Formula	Symmetry	System	Functional	E$_{vac}$ − E$_{CBM}$ [eV]
BeMgSe$_2$	I$\bar{4}$2d	(102)-oriented surface, outermost layer Se, subsurface Mg$_2$Be$_2$Se$_2$, from the bulk band edges	r2SCAN	3.0
silver chromium thiophosphate	P2/c	(100)-oriented surface, outermost layer S, subsurface 2 S, from the bulk band edges	r²SCAN+rVV10	4.7
barium magnesium tetrafluoride	Cmc2$_1$	(110)-oriented surface, outermost layer F, subsurface Ba, from the bulk band edges	HSE06	-0.8
LaY3O6	C2	(001) surface, ending in Y over O, from the bulk band edges	HSE06	0.0
Ag$_2$F$_7$InMg	Imma	(011)-oriented surface, outermost layer half a layer of F, subsurface F and F, from the bulk band edges	HSE06	4.5
ordered Mg$_{0.75}$Hg$_{0.25}$S	Pmn2$_1$	(110)-oriented surface, outermost layer HgS, subsurface MgS, from the bulk band edges	r2SCAN	4.0
Ag$_2$CdS$_2$Se$_2$Sn	Fmm2	(112)-oriented surface, outermost layer Ag2CdS2Se2Sn, subsurface Ag2CdS2Se2Sn, from the bulk band edges	r²SCAN+rVV10	5.5
O$_2$RbSb	C2/c	(001)-oriented surface, 4.7 Å thick film	BEEF-vdW	2.0
K3InBr4	I4/mmm	(100) surface, 16.3 Å film	LDA	2.3
As$_2$BaCaZn	Cmc2$_1$	(110)-oriented surface, 4.2 Å thick film	PBEsol	2.1
clinosafflorite (cobalt diarsenide)	-	(100)-oriented surface, outermost layer As, subsurface Co, from the bulk band edges	HSE06	5.1
orthorhombic Bi$_2$MoO$_6$	-	(110)-oriented surface, outermost layer O, subsurface BiO$_2$, from the bulk band edges	HSE06	3.8
At$_4$Ba$_4$Pb	C2/m	(110)-oriented surface, 9.6 Å thick film	N12-SX	2.1
AgCaS$_3$Y	P2$_1$/m	(010)-oriented surface, 7.8 Å thick film	r²SCAN+SOC	3.2
AsSe2	C2/m	sheet, 3 layers	rVV10	4.6
Ca$_5$SnTe$_6$	C2/m	(10$\bar{1}$)-oriented surface, outermost layer Ca$_5$SnTe$_6$, subsurface Ca$_5$SnTe$_6$, from the bulk band edges	HSE06	2.5